Cd6K3Rb3AsP5 [P31m] was studied in DFT-PBEsol, where its unit cell volume equals 513.9 Å³ and its number of formula units Z equals 1.
Within DFT-HSE06, SbGaCl6 [R-3] is found to have a unit cell volume (hexagonal axes) of 597.7 Å³ and a number of atoms in the cell of 24.
Within DFT (LDA), 2H-niobium disulfide [P6_3/mmc] is found to have a unit cell volume of 105.2 Å³ and a number of formula units Z of 2.
CdAg2SiSeS3 [Cm] was studied in HSE06+D3, where its unit cell volume (Z = 2) equals 355.4 Å³.
ZrHfSe3Te [P3m1] was studied in rev-vdW-DF2, where its unit cell volume equals 157.8 Å³ and its number of formula units Z equals 1.
Within BEEF-vdW, Sc3Cd3As3SeS2 [Cm] is found to have a unit cell volume of 685.1 Å³, a number of formula units Z of 2 and a volume per atom of 28.55 Å³.
Ag2S [P212121] was studied in r2SCANh, where its unit cell volume equals 480.0 Å³, its number of atoms in the cell equals 24 and its volume per atom equals 20.00 Å³.
Within DFT-r2SCAN, AlNi4Nd [Cmmm] is found to have a unit cell volume of 171.6 Å³ and a number of formula units Z of 2.
Within HSE06+D3, ZrHfS3Te [Pm] is found to have a unit cell volume (12 atoms) of 305.3 Å³ and a volume per atom of 25.44 Å³.
Within DFT-PBEsol, In4Al2ZnMgSr4 [P1] is found to have a unit cell volume (12 atoms) of 323.9 Å³ and a volume per atom of 26.99 Å³.
Ga2TlAg3Se6 [I-4] was studied in PET-MAD-S 1.6 (machine-learned potential), where its unit cell volume (Z = 4) equals 1259 Å³.
Within MACE-MPA-0+D3(BJ) (machine-learned potential), In2PAs [P-4m2] is found to have a unit cell volume of 108.9 Å³, a number of atoms in the cell of 4 and a volume per atom of 27.23 Å³.
Sc4C2SbAs [P-6m2] was studied in DFT-PBEsol, where its unit cell volume (8 atoms) equals 133.7 Å³.
Within DFT-PBEsol, HfZrSi2 [Pmn21] is found to have a unit cell volume of 135.8 Å³ and a number of formula units Z of 2.
Al2BeSb2Te [Imm2] was studied in HSEsol, where its unit cell volume (Z = 2) equals 317.5 Å³.
PbFe5 [P4/mmm] was studied in DFT-PBEsol, where its unit cell volume equals 80.13 Å³ and its number of atoms in the cell equals 6.